crystal  space group  theory  result  experiment
Ca2PtCu2  Immm  DFT-r2SCAN  energy above the convex hull 48 meV/atom; E_coh per atom 4.00 eV atom⁻¹; electronic DOS g(EF) 0.45 per eV per atom; unrenormalized Sommerfeld coefficient γ0 5.35 mJ/(mol K²); calculated density 6.75 g cm⁻³; SOC-corrected formation energy -0.456 eV atom⁻¹  -
Y8CAs4S3  R-3m  DFT-r2SCAN  energy above the convex hull 61 meV/atom; E_coh per atom 5.65 eV atom⁻¹; electronic DOS g(EF) 0.21 per eV per atom; unrenormalized Sommerfeld coefficient γ0 7.7 mJ/(mol K²); calculated density 5.20 g cm⁻³  -
monoclinic Sc3Zr  P2_1/m  DFT-r2SCAN  energy above the convex hull 9 meV/atom; E_coh per atom 4.44 eV atom⁻¹; electronic DOS g(EF) 0.81 per eV per atom; unrenormalized Sommerfeld coefficient γ0 7.60 mJ/(mol K²); calculated density 3.83 g cm⁻³  -
Fr2CuCrSe4  Fddd  r2SCAN+rVV10  energy above the convex hull 40 meV/atom; electronic DOS g(EF) 0.56 per eV per atom; unrenormalized Sommerfeld coefficient γ0 10.48 mJ/(mol K²); calculated density 5.65 g cm⁻³; SOC-corrected formation energy -0.859 eV atom⁻¹  -
orthorhombic Nb2Ni3Ru3  Pmmm  DFT-r2SCAN  energy above the convex hull 3 meV/atom; E_coh per atom 5.95 eV atom⁻¹; electronic DOS g(EF) 0.69 per eV per atom; unrenormalized Sommerfeld coefficient γ0 13.04 mJ/(mol K²); calculated density 10.37 g cm⁻³  -
trigonal Ti2WO6  P-31m  DFT-r2SCAN  energy above the convex hull 102 meV/atom; E_coh per atom 6.64 eV atom⁻¹; electronic DOS g(EF) 0.27 per eV per atom; unrenormalized Sommerfeld coefficient γ0 5.76 mJ/(mol K²); calculated density 6.62 g cm⁻³; SOC-corrected formation energy -2.812 eV atom⁻¹  -
monoclinic NiTeSe3  C2/m  DFT-r2SCAN  energy above the convex hull 129 meV/atom; E_coh per atom 2.97 eV atom⁻¹; electronic DOS g(EF) 0.43 per eV per atom; unrenormalized Sommerfeld coefficient γ0 5.10 mJ/(mol K²); calculated density 5.85 g cm⁻³; SOC-corrected formation energy -0.071 eV atom⁻¹  -
orthorhombic NbW5Mo6  Immm  DFT-r2SCAN  energy above the convex hull 0.0 meV/atom; E_coh per atom 6.72 eV atom⁻¹; electronic DOS g(EF) 0.44 per eV per atom; unrenormalized Sommerfeld coefficient γ0 12.5 mJ/(mol K²); calculated density 13.82 g cm⁻³; SOC-corrected formation energy -0.038 eV atom⁻¹  -
tetragonal PdCuSi  P4/nmm  DFT-r2SCAN  energy above the convex hull 103 meV/atom; E_coh per atom 4.49 eV atom⁻¹; electronic DOS g(EF) 0.35 per eV per atom; unrenormalized Sommerfeld coefficient γ0 2.43 mJ/(mol K²); calculated density 8.22 g cm⁻³  -
hexagonal CePtSn  P-62m  DFT-r2SCAN  energy above the convex hull 0.0 meV/atom; E_coh per atom 5.42 eV atom⁻¹; electronic DOS g(EF) 0.32 per eV per atom; unrenormalized Sommerfeld coefficient γ0 2.25 mJ/(mol K²); calculated density 10.81 g cm⁻³; SOC-corrected formation energy -1.098 eV atom⁻¹  -
tetragonal Y2Ir5InSi2  P4/mbm  DFT-r2SCAN  energy above the convex hull 52 meV/atom; E_coh per atom 6.45 eV atom⁻¹; electronic DOS g(EF) 0.29 per eV per atom; unrenormalized Sommerfeld coefficient γ0 6.9 mJ/(mol K²); calculated density 12.98 g cm⁻³; SOC-corrected formation energy -0.869 eV atom⁻¹  -
La2Au3Zn6  P-62m  DFT-r2SCAN  energy above the convex hull 51 meV/atom; E_coh per atom 2.94 eV atom⁻¹; electronic DOS g(EF) 0.45 per eV per atom; unrenormalized Sommerfeld coefficient γ0 11.7 mJ/(mol K²); calculated density 9.49 g cm⁻³; SOC-corrected formation energy -0.504 eV atom⁻¹  -
orthorhombic ScAgZn10  Pmmm  DFT-r2SCAN  energy above the convex hull 80 meV/atom; E_coh per atom 1.90 eV atom⁻¹; electronic DOS g(EF) 0.33 per eV per atom; unrenormalized Sommerfeld coefficient γ0 9.5 mJ/(mol K²); calculated density 7.14 g cm⁻³  -
tetragonal Sc3Mg2Hf  P4/mmm  DFT-r2SCAN  energy above the convex hull 12 meV/atom; E_coh per atom 3.66 eV atom⁻¹; electronic DOS g(EF) 0.78 per eV per atom; unrenormalized Sommerfeld coefficient γ0 11.04 mJ/(mol K²); calculated density 4.28 g cm⁻³; SOC-corrected formation energy -0.019 eV atom⁻¹  -
tetragonal BaInGa  P4/nmm  DFT-r2SCAN  energy above the convex hull 76 meV/atom; E_coh per atom 2.97 eV atom⁻¹; electronic DOS g(EF) 0.15 per eV per atom; unrenormalized Sommerfeld coefficient γ0 1.05 mJ/(mol K²); calculated density 5.79 g cm⁻³  -
RbCoPu2S4  Cmcm  DFT-r2SCAN  energy above the convex hull 13 meV/atom; E_coh per atom 4.68 eV atom⁻¹; electronic DOS g(EF) 0.26 per eV per atom; unrenormalized Sommerfeld coefficient γ0 4.88 mJ/(mol K²); calculated density 6.46 g cm⁻³; SOC-corrected formation energy -1.686 eV atom⁻¹  -
γ-TiCu  P4/nmm  DFT-r2SCAN  energy above the convex hull 0.0 meV/atom; E_coh per atom 4.43 eV atom⁻¹; electronic DOS g(EF) 0.58 per eV per atom; unrenormalized Sommerfeld coefficient γ0 2.76 mJ/(mol K²); calculated density 6.56 g cm⁻³  Cu0.5Ti0.5 (alloy, amorphous): Sommerfeld coefficient = 4.24 mJ/(mol K²) (melt-spun ribbon, pulse calorimetry); Ti50Cu50 (amorphous): density = 6.25 g/cm³
orthorhombic CaEuCr2O6  Pmn2_1  r2SCAN+U  energy above the convex hull 21 meV/atom; electronic DOS g(EF) 0.41 per eV per atom; unrenormalized Sommerfeld coefficient γ0 9.7 mJ/(mol K²); calculated density 6.00 g cm⁻³  -
monoclinic La4IrPTe2  P2/m  r2SCAN+rVV10  energy above the convex hull 35 meV/atom; E_coh per atom 5.71 eV atom⁻¹; electronic DOS g(EF) 0.74 per eV per atom; unrenormalized Sommerfeld coefficient γ0 13.92 mJ/(mol K²); calculated density 7.02 g cm⁻³; SOC-corrected formation energy -1.568 eV atom⁻¹  -
half-Heusler MgCuBi  F-43m  DFT-r2SCAN  energy above the convex hull 29 meV/atom; E_coh per atom 2.78 eV atom⁻¹; electronic DOS g(EF) 0.15 per eV per atom; unrenormalized Sommerfeld coefficient γ0 1.05 mJ/(mol K²); calculated density 7.66 g cm⁻³; SOC-corrected formation energy -0.120 eV atom⁻¹  -
tetragonal La5GeBi4  I4/m  r2SCAN+rVV10  energy above the convex hull 66 meV/atom; E_coh per atom 4.71 eV atom⁻¹; electronic DOS g(EF) 0.55 per eV per atom; unrenormalized Sommerfeld coefficient γ0 13.0 mJ/(mol K²); calculated density 7.58 g cm⁻³; SOC-corrected formation energy -1.183 eV atom⁻¹  -
orthorhombic Eu5Sn2As6  Pbam  r2SCAN+rVV10  energy above the convex hull 0.0 meV/atom; E_coh per atom 3.98 eV atom⁻¹; electronic DOS g(EF) 0.22 per eV per atom; unrenormalized Sommerfeld coefficient γ0 6.6 mJ/(mol K²); calculated density 6.88 g cm⁻³; SOC-corrected formation energy -1.114 eV atom⁻¹  -
monoclinic UNp2TaN4  P2/m  DFT-r2SCAN  energy above the convex hull 25 meV/atom; E_coh per atom 6.67 eV atom⁻¹; electronic DOS g(EF) 0.55 per eV per atom; unrenormalized Sommerfeld coefficient γ0 10.40 mJ/(mol K²); calculated density 14.63 g cm⁻³; SOC-corrected formation energy -1.518 eV atom⁻¹  -
MnRh2Te2Se2  C2/m  DFT-r2SCAN  energy above the convex hull 46 meV/atom; E_coh per atom 3.94 eV atom⁻¹; electronic DOS g(EF) 0.07 per eV per atom; unrenormalized Sommerfeld coefficient γ0 1.19 mJ/(mol K²); calculated density 7.39 g cm⁻³; SOC-corrected formation energy -0.548 eV atom⁻¹  -